We ran r2SCAN on Nb5Ga3B [P63/mcm] and found that its energy above the convex hull is 0.0 meV/atom, its cohesive energy (E_coh) is 5.76 eV atom⁻¹, its electronic density of states at the Fermi level N(E_F) is 0.31 per eV per atom, its unenhanced Sommerfeld coefficient γ is 6.48 mJ/(mol K²) and its mass density is 8.12 g/cc.